| compound | space group | method | result |
|---|---|---|---|
| CdZn4Al2 | C2/m | DFT (r2SCAN) | unit cell volume 229.6 Å³; number of formula units Z 2; volume per atom 16.40 Å³ |
| orthorhombic In$_2$AlPSb$_2$ | Imm2 | WC | unit cell volume (Z = 2) 357.9 Å³; volume per atom 29.82 Å³ |